With r2SCAN+rVV10 and r2SCAN, we obtain for W3MoSe4S4 (space group P3m1, trigonal) (remark: signs depend on the cell's orientation) a piezoelectric polarisation per unit strain, e15 of 0.00 C m⁻², a piezoelectric polarisation per unit strain, e22 of 0.05 C m⁻², a piezoelectric polarisation per unit strain, e31 of 0.00 C m⁻² and a piezoelectric polarisation per unit strain, e33 of 0.00 C m⁻².